Calculated properties

| Crystal | Symmetry | System | Method | Remark | Result |
|---|---|---|---|---|---|
| monoclinic C36H42Cr | C2 | - | r2SCAN+rVV10 | - | principal component of the electric field gradient at the chromium site 6.15 ×10²¹ V/m²; EFG asymmetry (Cr) 0.03; magnitude of the Cr quadrupole coupling constant 22.3 MHz; highest pure quadrupole resonance frequency of chromium 11.2 MHz |
| Er substituting for Co at the sevenfold-coordinated CoSi2(001)/Si(001) interface | - | 1.69×10¹⁴ atoms/cm² | HSE06 | another sort of site lies lower; the contact is strongly strained; a lone dopant may differ; an idealized interface; the same calculation in r2SCAN failed its lab check | ΔE (interface interstitial minus main interface site) -0.17 eV; energy of the dopant on an interfacial Co site with respect to the main interface site 0.00 eV; E_rel (Co site, CoSi2 interior, main interface site = 0) 4.07 eV |
| Rb2In4O7 | P-31m | - | r2SCAN | - | effective mass of conduction electrons within the a–b plane 0.27 mₑ; me* along c 0.32 mₑ |
| triclinic SrCaFe(PO4)2 | P-1 | evaluated at temperature T = 600 K | r2SCAN+U | - | κL along a 1.3 W/m-K; LTC along the b-axis 1.4 W/m-K; lattice thermal conductivity κl in the c direction 1.3 W/m-K |